With r2SCAN meta-GGA, we obtain for Cu2InNi (I-4m2, #119) (on the lattice of NiAgCu2) a lowest optical phonon at the zone centre (negative if imaginary) of 135.3 cm⁻¹. With MACE-MPA-0 (machine-learned potential), we obtain for TiIrCu2 (P4/nmm) a lowest optical phonon at the zone centre (negative if imaginary) of 63.41 cm⁻¹. Calculations on Pb5S4Te (R-3m, #166) (+2% biaxial strain in the (11-20) plane) with HSE06 hybrid DFT yield a lowest optical phonon at the zone centre (negative if imaginary) of -56.40 cm⁻¹. With rVV10, we obtain for WSn3S2Se3 (P3m1, #156) a lowest optical phonon at the zone centre (negative if imaginary) of 18.33 cm⁻¹. With HSE06 hybrid DFT, we obtain for GaInAg2Te4 (I-4, #82) (at 4 GPa) a lowest optical phonon at the zone centre (negative if imaginary) of 20.14 cm⁻¹. With HSE06 hybrid DFT, we obtain for TaLaO4 (I41/amd, #141) (on the lattice of LaVO4) a lowest optical phonon at the zone centre (negative if imaginary) of -73.14 cm⁻¹. With DFT (PBEsol), we obtain for SrAl4S7 (C2/c) a lowest optical phonon at the zone centre (negative if imaginary) of 28.13 cm⁻¹, a mean electronic relative permittivity of 4.646 and a long-wavelength refractive index (mean over directions) of 2.155. Calculations on TeS2 (R-3m, #166) (-3% biaxial strain in the (0001) plane, other dimensions held) with PET-OMAD-S+D3(BJ) (machine-learned potential) (remark: doubtful: it relaxed to a cell whose proportions differ from the given one's by over 8%) yield a lowest optical phonon at the zone centre (negative if imaginary) of 127.8 cm⁻¹. With PET-OMat-S (machine-learned potential), we obtain for ZnHg3La4 (P4/mmm, #123) (at 8 GPa) a lowest optical phonon at the zone centre (negative if imaginary) of 44.99 cm⁻¹. With r2SCAN meta-GGA, we obtain for chalcopyrite CuInSe2 (I-42d) (+1.6% uniaxial strain along [110]) a lowest optical phonon at the zone centre (negative if imaginary) of 57.87 cm⁻¹, a mean lattice thermal conductivity at 300 K of 7.282 W/(m K), a lattice thermal conductivity across the c axis at 300 K of 7.314 W/(m K), a lattice thermal conductivity along the c axis at 300 K of 7.218 W/(m K) and a mean lattice thermal conductivity at 300 K with a single isotope of each element of 7.320 W/(m K). When unstrained CuInSe2 (I-42d) is measured, the thermal conductivity is 3.7 W/(m K) (298 K) and the thermal conductivity is 8.6 W/(m K) (273 K). With PET-MAD-S 1.6 (machine-learned potential), we obtain for CdRhIrTi (F-43m, #216) a lowest optical phonon at the zone centre (negative if imaginary) of 152.1 cm⁻¹. Calculations on Sn2CuSrSi (I4mm, #107) (on the lattice of SrPtSn2Si) with HSE12s yield a lowest optical phonon at the zone centre (negative if imaginary) of 84.16 cm⁻¹. With r2SCAN meta-GGA, we obtain for Cd2MgS2Te (P3m1) a lowest optical phonon at the zone centre (negative if imaginary) of 32.83 cm⁻¹. Calculations on VZrSe2Te2 (P2/m, #10) (on the lattice of ZrHfSe2Te2) with rVV10 yield a lowest optical phonon at the zone centre (negative if imaginary) of 67.96 cm⁻¹. With r2SCAN meta-GGA, we obtain for AuNa4IBrCl (P2/m, #10) (+1.6% uniaxial strain along [001]) a lowest optical phonon at the zone centre (negative if imaginary) of 37.34 cm⁻¹, a mean electronic relative permittivity of 3.454 and a long-wavelength refractive index (mean over directions) of 1.859. With PET-OMAD-S+D3(BJ) (machine-learned potential), we obtain for AlCaNaH6 (F-43m, #216) a lowest optical phonon at the zone centre (negative if imaginary) of 177.4 cm⁻¹. Calculations on InCu4Pd (F-43m, #216) with DFT (PBEsol) yield a lowest optical phonon at the zone centre (negative if imaginary) of 75.90 cm⁻¹, an electron-phonon coupling constant λ of 0.320 and an electrons' mean free path at 300 K of 10.81 nm. Calculations on GaSbSSe3 (P1, #1) with HSE06 hybrid DFT yield a lowest optical phonon at the zone centre (negative if imaginary) of 45.41 cm⁻¹. Calculations on Ti3HfC2 (Pm, #6) with DFT (PBEsol) yield a lowest optical phonon at the zone centre (negative if imaginary) of 158.7 cm⁻¹, an electron-phonon coupling constant λ of 0.337 and an electrons' mean free path at 300 K of 5.462 nm. With optB88-vdW, we obtain for Zn2PdBa (R-3m, #166) (+2.4% biaxial strain in the (0001) plane) a lowest optical phonon at the zone centre (negative if imaginary) of 51.57 cm⁻¹. Calculations on Mg4SrGe3 (P4/mmm, #123) with HSE06 hybrid DFT yield a lowest optical phonon at the zone centre (negative if imaginary) of 63.10 cm⁻¹. Calculations on W2TiTa (P2/m, #10) with SevenNet-0 (machine-learned potential) yield a lowest optical phonon at the zone centre (negative if imaginary) of 62.45 cm⁻¹. Calculations on Ag2TeF6 (P-31m) with DFT (PBEsol) (remark: doubtful: it relaxed to a cell whose proportions differ from the given one's by over 8%) yield a lowest optical phonon at the zone centre (negative if imaginary) of -93.20 cm⁻¹, a mean electronic relative permittivity of 3.780, a long-wavelength refractive index (mean over directions) of 1.944 and a birefringence (extraordinary less ordinary index) of 0.085. Calculations on PtV (P4/mmm, #123) with vdW-DF2 yield a lowest optical phonon at the zone centre (negative if imaginary) of 138.7 cm⁻¹.